crystal & space group & functional & result \\
\hline
KTaMoSe4 & Pmm2 & r2SCAN+rVV10 & cell volume V 340.2 Å³; number of formula units Z 2 \\
VRh$_6$GaH$_2$ & Fm-3m & r2SCAN & unit cell volume 455.2 Å³; number of formula units Z 4; volume per atom 11.38 Å³ \\
Ca3HgBi2 & P-3m1 & r2SCAN & cell volume V 366.2 Å³; number of atoms in the cell 12 \\
Ti2Ta3Ru5 & R-3m & PBE & unit cell volume (hexagonal axes) 463.8 Å³; number of atoms in the cell 30; volume per atom 15.46 Å³ \\